DFT results

crystal, theory, result
trigonal GaPO4(0001) with a rhombohedral PdCoO2(0001) overlayer, r2SCAN+rVV10, shortest interfacial contact distance 2.05 Å; interfacial dipole -1.69 eV
tetragonal SrCu2O2(100) with a trigonal SiO2(10-10) overlayer, r2SCAN+rVV10, shortest interfacial contact distance 1.65 Å
"I-42d ZnGeP2(100) on F-43m GaP(100), fit 2", r2SCAN+rVV10, shortest interfacial contact distance 2.31 Å
trigonal CaZn2As2(0001) with a cubic AcH2(111) overlayer, r2SCAN+rVV10, shortest interfacial contact distance 1.76 Å; interfacial dipole -1.62 eV
M'-type GdTaO4(010) with an α-Ta(110) overlayer, r2SCAN+rVV10, shortest interfacial contact distance 2.01 Å; interfacial dipole 0.878 eV
rhombohedral NdAlO3(10-11) with an orthorhombic PdF4(010) overlayer, r2SCAN+rVV10, shortest interfacial contact distance 1.72 Å
Pm-3m HoRh(100) on Cmc21 Ca3Ti2O7(100), r2SCAN+rVV10, shortest interfacial contact distance 2.12 Å; interfacial dipole 1.92 eV
tetragonal BaZrN2(001) with a cubic TiRu(100) overlayer, r2SCAN+rVV10, shortest interfacial contact distance 2.00 Å; interfacial dipole 3.84 eV
cubic PbS(100) with a tetragonal SrGa4(112) overlayer, r2SCAN+rVV10, shortest interfacial contact distance 2.52 Å
P3221 SiO2(10-10) on Pmc21 AlGaN2(100) [wurtzite (11-20)], r2SCAN+rVV10, shortest interfacial contact distance 1.74 Å
Fm-3m HoAs(100) on P42/nmc HfO2(001), r2SCAN+rVV10, shortest interfacial contact distance 2.25 Å; interfacial dipole 0.00 eV
tetragonal AgInS2(110) with a face-centered cubic Au(110) overlayer, r2SCAN+rVV10, shortest interfacial contact distance 2.38 Å; interfacial dipole -0.381 eV
tetragonal KN3(112) with a tetragonal ZrAl3(001) overlayer, r2SCAN+rVV10, shortest interfacial contact distance 2.31 Å; interfacial dipole 2.28 eV
α-Li3N(10-10) with a tetragonal TiSb2(101) overlayer, r2SCAN+rVV10, shortest interfacial contact distance 2.16 Å; interfacial dipole 1.92 eV
trigonal CaI2(0001) with a tetragonal CoGa3(111) overlayer, r2SCAN+rVV10, shortest interfacial contact distance 2.83 Å; interfacial dipole 0.923 eV